First-principles data

Fe2PtPd [P4/mmm] / DFT-r2SCAN / cell volume: 55.18 Å³ / number of atoms in the cell: 4
B2 ScIr [Pm-3m] / DFT-r2SCAN / cell volume: 33.12 Å³ / number of formula units Z: 1
marcasite-type OsAs2 / DFT-r2SCAN / cell volume (6 atoms): 102.4 Å³ / volume per atom: 17.06 Å³
ordered Mg0.25Zn0.75S [Cm] / SevenNet-l3i5+D3(BJ) (machine-learned potential) / cell volume: 323.4 Å³ / number of atoms in the cell: 16
MnIn4 [Im-3m] / DFT-HSE06 / cell volume (10 atoms): 256.4 Å³
Li3Ca2 [R-3m] / DFT-r2SCAN / cell volume (hexagonal axes): 1363 Å³ / number of formula units Z: 9
YRh2Zn3 [P6/mmm] / DFT-r2SCAN / cell volume (Z = 1): 98.95 Å³
CoAuAgIn2 [P3m1] / HISS (remark: doubtful: the cell isn't fully relaxed) / cell volume (5 atoms): 99.93 Å³
MoAl2 [I4/mmm] / SevenNet-0 (machine-learned potential) / cell volume: 92.56 Å³ / number of atoms in the cell: 6 / volume per atom: 15.43 Å³
Cd6PbTe7 [R3m] / DFT-r2SCAN / cell volume (hexagonal axes, 42 atoms): 1547 Å³
Mg2Ga [Pnnm] / DFT-r2SCAN / cell volume: 119.7 Å³ / number of formula units Z: 2
Ta3AgAl2C [Fd-3m] / DFT-r2SCAN / cell volume: 1661 Å³ / number of formula units Z: 16 / volume per atom: 14.83 Å³
ordered In0.5Ga0.25Al0.25P [Cm] / DFT-PBEsol / cell volume (16 atoms): 362.7 Å³
ordered Cd0.5Zn0.5S [R3m] / DFT-PBEsol / cell volume (hexagonal axes, 12 atoms): 263.1 Å³
Ru2Ir3Pt2B5 [P3m1] / r2SCAN+rVV10 / cell volume (12 atoms): 134.9 Å³
YPdP [P63/mmc] / DFT-PBEsol / cell volume: 109.6 Å³ / number of formula units Z: 2